Computed values

Formula  Symmetry  Case  Functional  Result
ScCdSn  Cmcm  -  DFT (r2SCAN)  density of states within about 0.4 eV of the Fermi level 0.449 states/eV per atom; highest zone-centre vibration of the computed cell 197.8 cm⁻¹
indium antimonide  Cmcm  -  HSE12s  density of states within about 0.4 eV of the Fermi level 0.334 states/eV per atom
intermetallic TiMoAl4  I-4m2  neutral missing Al atom (next to 8 Al and 4 Mo), cell size N_atoms = 48  DFT (r2SCAN)  density of states within about 0.4 eV of the Fermi level 0.564 states/eV per atom
intermetallic Ni2In3  P-3m1  Sc atom occupying a Ni lattice site, 5.56% Sc-doped  DFT (r2SCAN)  density of states within about 0.4 eV of the Fermi level 0.337 states/eV per atom
intermetallic Ta7Mo  Cmmm  -  DFT-PBEsol  density of states within about 0.4 eV of the Fermi level 1.200 states/eV per atom
SrPt2Cd4  P42/mnm  neutral Sr vacancy, 28-atom cell  hybrid DFT (HSE06)  density of states within about 0.4 eV of the Fermi level 0.322 states/eV per atom